Q: What does DFT-HSE06 give for an As-on-La substitution in lanthanum-oxygen glass (40 at.% La and 60 at.% O) (remark: this method missed its lab check; a learned potential made the glass; often inside a band)?
A: The standard deviation over sites of the vertical charge transition level above the VBM, charge 0 to +1 is 0.03 eV.

Task: estimate the DFT-HSE06 result for the O vacancy in gallium-oxygen glass (40 at.% Ga and 60 at.% O) (remark: this method missed its lab check; a learned potential made the glass).
Answer: standard deviation over sites of the vertical charge transition level above the VBM, charge +1 to +2 0.67 eV, standard deviation over sites of the vertical charge transition level above the VBM, charge +1 to 0 0.29 eV, standard deviation over sites of the vertical charge transition level above the VBM, charge 0 to +1 0.63 eV, standard deviation over sites of the vertical charge transition level above the VBM, charge -1 to 0 0.41 eV and standard deviation over sites of the vertical charge transition level above the VBM, charge -2 to -1 0.35 eV

Task: estimate the DFT-HSE06 result for a Co-on-Ta substitution in tantalum-oxygen glass (28.6 at.% Ta and 71.4 at.% O) (remark: this method missed its lab check; a learned potential made the glass; only 2 of 6 sites gave a value).
Answer: standard deviation over sites of the vertical charge transition level above the VBM, charge -4 to -3 0.10 eV

Task: estimate the DFT-HSE06 result for interstitial Ti in amorphous HfO2 (remark: this method missed its lab check; a learned potential made the glass).
Answer: standard deviation over sites of the vertical charge transition level above the VBM, charge +4 to +3 0.21 eV, standard deviation over sites of the vertical charge transition level above the VBM, charge +3 to +4 0.35 eV, standard deviation over sites of the vertical charge transition level above the VBM, charge +3 to +2 0.23 eV, standard deviation over sites of the vertical charge transition level above the VBM, charge +2 to +3 0.25 eV and standard deviation over sites of the vertical charge transition level above the VBM, charge +1 to +2 0.40 eV

Q: What does DFT-HSE06 give for a Ga-on-Al substitution in aluminum-silicon-oxygen glass (25 at.% Al, 12.5 at.% Si and 62.5 at.% O) (remark: this method missed its lab check; a learned potential made the glass; HSE06 spreads holes too much in silica; often inside a band)?
A: The standard deviation over sites of the vertical charge transition level above the VBM, charge -1 to -2 is 0.14 eV.

Q: What does DFT-HSE06 give for electrons trapped by the film itself in yttrium-oxygen glass (40 at.% Y and 60 at.% O) (remark: this method missed its lab check; a learned potential made the glass; often inside a band)?
A: The standard deviation over sites of the vertical charge transition level above the VBM, charge -1 to -2 is 0.14 eV.

Q: What does DFT-HSE06 give for Li at an interstitial site in aluminum-magnesium-oxygen glass (28.6 at.% Al, 14.3 at.% Mg and 57.1 at.% O) (remark: this method missed its lab check; a learned potential made the glass; only 2 of 6 sites gave a value)?
A: The standard deviation over sites of the vertical charge transition level above the VBM, charge 0 to +1 is 0.57 eV.